First-principles data

trigonal Mo3S2Te4 in No. 156 by DFT-HSE06 -> calculated electronic band gap 0.00 eV